DFT results

KNa2H2F (space group Amm2) by PBEsol → unit cell volume (24 atoms) 381.5 Å³
CdGeTeO6 (space group P312) by HSE06 → conventional cell volume (Z = 1) 107.9 Å³
β-cobalt monoaluminide by LDA → cell volume V (Z = 1) 21.77 Å³
TaNb3C2N2 (space group P3m1) by MACE-MPA-0 (machine-learned potential) → cell volume V (8 atoms) 90.45 Å³, volume per atom 11.31 Å³
Au2PdCuIn2 (space group C2) by PBEsol → cell volume V 209.1 Å³, number of atoms in the cell 12
Ta4InC2P (space group P-6m2) by HSE06 → conventional cell volume (8 atoms) 115.7 Å³, volume per atom 14.46 Å³
CoNiSn4 (space group P4/mmm) by r2SCAN → cell volume 117.5 Å³, number of atoms in the cell 6
rock-salt yttrium(III) nitride (space group Fm-3m) by r2SCAN → unit cell volume (Z = 4) 117.4 Å³, volume per atom 14.67 Å³
Mg2CuZnO4 (space group R3m) by WC → volume of the unit cell (hexagonal axes, 24 atoms) 229.0 Å³
Ge4Te3Se (space group R3m) by PBEsol → cell volume (hexagonal axes) 633.5 Å³, number of formula units Z 3
InGa4As2Sb3 (space group R3m) by PET-OMat-S (machine-learned potential) → volume of the unit cell (hexagonal axes) 860.5 Å³, number of formula units Z 3
BeBO2F (space group Cc) by PBE → cell volume (20 atoms) 178.0 Å³, volume per atom 8.900 Å³
SrAl2Se4 (space group Cccm) by rSCAN → conventional cell volume 757.4 Å³, number of atoms in the cell 28
MgAg3Zn (space group C2/c) by r2SCAN → unit cell volume 335.0 Å³, number of formula units Z 4
HfTa2C3 (space group Cmcm) by r2SCAN → unit cell volume (Z = 16) 1104 Å³
BaCaSi (space group Pnma) by r2SCAN → unit cell volume (Z = 4) 396.8 Å³